Formula  Space group  System  Method  Result
ferroelectric orthorhombic zirconium oxide  -  [010]–[100] shear strain: +1.5%  PET-MAD-S 1.6 (machine-learned potential)  E_strain 0.970 meV per atom; shear stress σ_s 1.821 GPa
CaAgSb  Pnma  holes  HSE06 with spin–orbit coupling  Seebeck coefficient at 600 K and a carrier concentration of 1e+18 cm⁻³ 217 μV/K; Seebeck coefficient at 600 K and a carrier concentration of 1e+19 cm⁻³ 187 μV/K; Seebeck coefficient at 600 K and a carrier concentration of 1e+20 cm⁻³ 76 μV/K